We ran r2SCAN+U on weberite-type Ba2U2O7 and found that its vibrational free energy at 50 K is 48 meV/atom, its vibrational free energy at 100 K is 45 meV/atom, its vibrational free energy at 200 K is 30 meV/atom, its vibrational free energy at 298 K is 7 meV/atom, its vibrational free energy at 600 K is -106 meV/atom and its vibrational free energy at 1000 K is -312 meV/atom.

When L21 Co2MnGa is calculated with r²SCAN, the vibrational free energy at 50 K is 40 meV/atom, the vibrational free energy at 100 K is 38 meV/atom, the vibrational free energy at 200 K is 26 meV/atom, the vibrational free energy at 298 K is 3 meV/atom, the vibrational free energy at 600 K is -108 meV/atom and the vibrational free energy at 1000 K is -314 meV/atom.